Computed values

Rb2NaFeBr6 (space group Fm-3m) by HSE06 (remark: not the ground state) => net magnetic moment 5.0 μB per formula unit
Mg2HfSn2Se8 (space group P212121) by r2SCAN+rVV10 => net magnetic moment 0.00 μB per formula unit
cobalt monoaluminide (CoAl) (space group P63/mmc) by PBEsol (remark: another spin order may be lower) => net magnetic moment 0.69 μB per formula unit
Li2SnV3O8 (space group Cc) by r2SCAN+U (remark: the magnetic order is undecided) => net magnetic moment 5.00 μB per formula unit
VPd4Al (space group P4/mmm) by r²SCAN => net magnetic moment 0.00 μB per formula unit
NiPtF6 (space group P-31c) by r2SCAN+U => net magnetic moment 2.0 μB per formula unit
MnFeGa2 (space group Pmmm) by r²SCAN => net magnetic moment 0.00 μB per formula unit
barium bismuth tantalate (BaBi2Ta2O9) (space group I4/mmm) by r2SCAN+rVV10 => net magnetic moment 0.00 μB per formula unit
K6Ni5Mn6O23 (space group P1) by r2SCAN+U (remark: the magnetic order is undecided) => net magnetic moment 14.0 μB per formula unit
CsV9Sn7Sb4 (space group P6/mmm) by r2SCAN+rVV10 => net magnetic moment 0.99 μB per formula unit
FeRh4CuGa2 (space group P4/mmm) by r²SCAN => net magnetic moment 4.86 μB per formula unit
CuMgZnInSe4 (space group I-4) by r2SCAN+rVV10 => net magnetic moment 0.00 μB per formula unit